DFT results

LaAu4Sn [F-43m, #216] was studied in PET-OMat-S (machine-learned potential), where its unit cell volume (24 atoms) equals 527.5 Å³.

ordered Mg0.5Cd0.25Zn0.25Te0.5Se0.5 [Pmm2, #25] was studied in r2SCAN+SOC, where its cell volume V equals 233.9 Å³ and its number of atoms in the cell equals 8.

Within r2SCAN+rVV10, Tl3TaS4 [P-43n] is found to have a unit-cell volume (Z = 2) of 513.3 Å³ and a volume per atom of 32.08 Å³.

Within r2SCAN, GeCu [P6_3/mmc, #194] is found to have a cell volume (4 atoms) of 60.91 Å³.

Within PET-OMat-S (machine-learned potential), Zn5Ge [R32, #155] (remark: doubtful: it relaxed to a cell whose proportions differ from the given one's by over 8%) is found to have a unit cell volume (hexagonal axes) of 299.3 Å³, a number of formula units Z of 3 and a volume per atom of 16.63 Å³.

MnGa2GeN4 [I-42m, #121] was studied in r2SCAN+rVV10, where its unit cell volume (16 atoms) equals 185.0 Å³.

Rb5CuSe3 [P-62m, #189] was studied in r2SCAN, where its conventional cell volume (9 atoms) equals 359.9 Å³ and its volume per atom equals 39.99 Å³.

HfSiO4 [F-43m, #216] was studied in MACE-MPA-0 (machine-learned potential), where its conventional cell volume equals 561.5 Å³ and its number of formula units Z equals 4.